Computed values

tetragonal Ga4PdMg5 (P4/mmm); r²SCAN; field gradient Vzz (Pd): 1.28 ×10²¹ V/m²; field gradient's asymmetry (Pd): 0.00; quadrupole coupling size (Pd): 20.5 MHz; highest NQR line (Pd): 6.14 MHz